DFT results

C (space group Fd-3m), interstitial Na | r²SCAN with HSE06 band edges (remark: further charges may be stable) | zero phonon line (hole capture at charge 0): 3.81 eV | relaxation energy (hole capture at charge 0): 1.16 eV | mean phonon energy (hole capture at charge 0): 61 meV | lower bound on the Huang Rhys factor (hole capture at charge 0): 19.0 | classical barrier to nonradiative capture (hole capture at charge 0): 1.52 eV | emission peak if radiative (hole capture at charge 0): 2.65 eV
α-PbO (space group P4/nmm, tetragonal), Tl dopant on a Pb site | hybrid DFT (HSE06) (remark: further charges may be stable) | zero phonon line (electron capture at charge 0): 1.59 eV | relaxation energy (electron capture at charge 0): 0.51 eV | mean phonon energy (electron capture at charge 0): 40 meV | lower bound on the Huang Rhys factor (electron capture at charge 0): 12.7 | classical barrier to nonradiative capture (electron capture at charge 0): 0.57 eV | emission peak if radiative (electron capture at charge 0): 1.08 eV
BaAuSF (space group Cmme), interstitial H | r²SCAN with HSE06 band edges | zero phonon line (hole capture at charge 0): 1.36 eV | relaxation energy (hole capture at charge 0): 0.37 eV | mean phonon energy (hole capture at charge 0): 31 meV | lower bound on the Huang Rhys factor (hole capture at charge 0): 11.7 | classical barrier to nonradiative capture (hole capture at charge 0): 0.67 eV | emission peak if radiative (hole capture at charge 0): 0.99 eV
Zn7MgSe8 (space group F-43m, cubic), Hf dopant on a Mg site | DD-RSH-CAM (remark: further charges may be stable) | zero phonon line (hole capture at charge +1): 1.96 eV | relaxation energy (hole capture at charge +1): 0.26 eV | mean phonon energy (hole capture at charge +1): 29 meV | lower bound on the Huang Rhys factor (hole capture at charge +1): 8.7 | classical barrier to nonradiative capture (hole capture at charge +1): 2.85 eV | emission peak if radiative (hole capture at charge +1): 1.71 eV
PdSeO3 (space group C2/m, monoclinic), Fe dopant on a Pd site | r²SCAN+rVV10 with HSE06 band edges | zero phonon line (electron capture at charge +1): 1.52 eV | relaxation energy (electron capture at charge +1): 0.20 eV | mean phonon energy (electron capture at charge +1): 58 meV | lower bound on the Huang Rhys factor (electron capture at charge +1): 3.4 | classical barrier to nonradiative capture (electron capture at charge +1): 2.22 eV | emission peak if radiative (electron capture at charge +1): 1.32 eV
Ga7BN8 (space group Cm), B on N's site, site 4b at 0.08 0.28 0.53 | r²SCAN with HSE06 band edges (remark: further charges may be stable) | zero phonon line (hole capture at charge -1): 1.70 eV | relaxation energy (hole capture at charge -1): 0.43 eV | mean phonon energy (hole capture at charge -1): 63 meV | lower bound on the Huang Rhys factor (hole capture at charge -1): 6.9 | classical barrier to nonradiative capture (hole capture at charge -1): 0.93 eV | emission peak if radiative (hole capture at charge -1): 1.27 eV
Ac3Si2S8I (space group C2/c, monoclinic), I vacancy | r²SCAN+rVV10 with HSE06 band edges | zero phonon line (hole capture at charge -1): 2.50 eV | relaxation energy (hole capture at charge -1): 1.45 eV | emission peak if radiative (hole capture at charge -1): 1.04 eV | emission width at 300 K (hole capture at charge -1): 0.66 eV
RbZn2BO3Cl2 (space group R32, rhombohedral), O vacancy | r²SCAN with HSE06 band edges (remark: further charges may be stable) | zero phonon line (electron capture at charge +2): 3.02 eV | relaxation energy (electron capture at charge +2): 1.78 eV | mean phonon energy (electron capture at charge +2): 27 meV | lower bound on the Huang Rhys factor (electron capture at charge +2): 67.3 | classical barrier to nonradiative capture (electron capture at charge +2): 0.22 eV | emission peak if radiative (electron capture at charge +2): 1.24 eV
BiBa2SbO6 (space group C2/m, monoclinic), Pb dopant on a Bi site | r²SCAN with HSE06 band edges | zero phonon line (electron capture at charge 0): 1.89 eV | relaxation energy (electron capture at charge 0): 0.62 eV | mean phonon energy (electron capture at charge 0): 68 meV | lower bound on the Huang Rhys factor (electron capture at charge 0): 9.2 | classical barrier to nonradiative capture (electron capture at charge 0): 0.64 eV | emission peak if radiative (electron capture at charge 0): 1.26 eV
AlZn2CuS4 (space group I-42m, tetragonal), Li dopant on a Zn site | r²SCAN with HSE06 band edges (remark: further charges may be stable) | zero phonon line (electron capture at charge 0): 2.53 eV | relaxation energy (electron capture at charge 0): 0.19 eV | mean phonon energy (electron capture at charge 0): 36 meV | lower bound on the Huang Rhys factor (electron capture at charge 0): 5.2 | classical barrier to nonradiative capture (electron capture at charge 0): 7.40 eV | emission peak if radiative (electron capture at charge 0): 2.35 eV
Sr2BaF6 (space group I4/mmm, tetragonal), F vacancy, Wyckoff 4d, x = 0, y = 0.5, z = 0.25 | r²SCAN with HSE06 band edges (remark: further charges may be stable) | zero phonon line (hole capture at charge 0): 7.04 eV | mean phonon energy (hole capture at charge 0): 33 meV | emission peak if radiative (hole capture at charge 0): 5.39 eV
Ba2CaB2O6 (space group C2/m, monoclinic), B vacancy | r²SCAN with HSE06 band edges (remark: further charges may be stable) | zero phonon line (electron capture at charge -1): 2.99 eV | relaxation energy (electron capture at charge -1): 3.85 eV | mean phonon energy (electron capture at charge -1): 51 meV | classical barrier to nonradiative capture (electron capture at charge -1): 0.05 eV